Calculated properties

compound & symmetry & theory & Ba 5d partial density of states at the Fermi level per eV per Ba atom & Pd 4d partial density of states at the Fermi level per eV per Pd atom & Ge 4s partial density of states at the Fermi level per eV per Ge atom & Ge 4p partial density of states at the Fermi level per eV per Ge atom \\
\hline
Ba3Pd3Ge & Cmcm & r2SCAN & 0.67 & 0.29 & 0.057 & 0.96 \\